DFT results

With HSE06, we obtain for the V(Bi) defect in orthorhombic AgBi2InS5 in #36 (4a position with (x, y, z) = (0, 0.35, 0.28)) (remark: further charges may be stable) a (−1/+1) level relative to the valence band maximum of 0.61 eV, a (−1/+1) level's depth below the conduction band minimum of 1.25 eV, a (−3/−1) level relative to the valence band maximum of 0.80 eV and a (−3/−1) level's depth below the conduction band minimum of 1.06 eV. With r2SCAN with HSE06 band edges, we obtain for As on Ge's site in BaGe4O9 in P321 (site 6g at 0.15 0.66 0.59) (remark: The perfect crystal gains by a distortion that a defect or a carrier set off in another calculation, so it is probably unstable at 0 K, and these numbers are for the undistorted form) a (−1/+1) level relative to the valence band maximum of 3.70 eV and a (−1/+1) level's depth below the conduction band minimum of 1.50 eV. With r2SCAN, we obtain for the C(O) defect in a-O-Zn-Sn (20 at.% Zn and 20 at.% Sn, balance O) (average over sites) (remark: the same calculation in HSE06 failed its lab check; a learned potential made the glass; only 3 of 6 sites gave a value) a (+1/+2) level relative to the valence band maximum of 1.91 eV and a (0/+1) level relative to the valence band maximum of 1.64 eV. With HSE06, we obtain for Hf vacancy in HfZrO4 in Pc (an ordered alloy) (remark: the host may rearrange around v_Hf(-1); v_Hf can rearrange into a lower defect) a (−2/−1) level relative to the valence band maximum of 1.89 eV and a (−2/−1) level's depth below the conduction band minimum of 3.70 eV. Calculations on the C(O) defect in orthorhombic BaSi6ON8 in #44 with r2SCAN with HSE06 band edges yield a (−2/−1) level relative to the valence band maximum of 3.59 eV and a (−2/−1) level's depth below the conduction band minimum of 2.04 eV. With HSE06, we obtain for the Sr(Ag) defect in monoclinic AgAlGe2O6 in #15 (remark: further charges may be stable) a (−1/+1) level relative to the valence band maximum of 3.11 eV and a (−1/+1) level's depth below the conduction band minimum of 0.13 eV. With HSE06, we obtain for the As(Zn) defect in rhombohedral K4ZnAs2 in #166 a (0/+1) level relative to the valence band maximum of 0.45 eV and a (0/+1) level's depth below the conduction band minimum of 0.98 eV. Calculations on the Si(Al) defect in hexagonal InAlO3 in #194 with HSE06 yield a (0/+1) level relative to the valence band maximum of 4.01 eV and a (0/+1) level's depth below the conduction band minimum of 0.04 eV. With r2SCAN with HSE06 band edges, we obtain for the V(Ca) defect in double perovskite NaCa2IO6 a (+2/+3) level relative to the valence band maximum of 0.37 eV, a (+2/+3) level's depth below the conduction band minimum of 4.52 eV, a (+1/+2) level relative to the valence band maximum of 0.79 eV, a (+1/+2) level's depth below the conduction band minimum of 4.10 eV, a (−2/−1) level relative to the valence band maximum of 2.19 eV and a (−2/−1) level's depth below the conduction band minimum of 2.69 eV. With DD-RSH-CAM, we obtain for the V(O) defect in tetragonal Ba4Zr3TiO12 in #107 (2a position with (x, y, z) = (0, 0, -0.0)) (remark: further charges may be stable; By its imaginary polar vibration the perfect crystal would distort at 0 K, and these numbers are for the undistorted form) a (+1/+2) level relative to the valence band maximum of 4.17 eV, a (+1/+2) level's depth below the conduction band minimum of 1.12 eV, a (0/+1) level relative to the valence band maximum of 5.01 eV and a (0/+1) level's depth below the conduction band minimum of 0.28 eV. With r2SCAN, we obtain for the V(Sn)–N(O) center in alpha-tin(II) oxide a (−3/−1) level relative to the valence band maximum of -0.07 eV. Calculations on the K(Ba) defect in β-barium fluorozirconate with r2SCAN with HSE06 band edges (remark: further charges may be stable) yield a (−1/0) level relative to the valence band maximum of 2.52 eV and a (−1/0) level's depth below the conduction band minimum of 6.19 eV.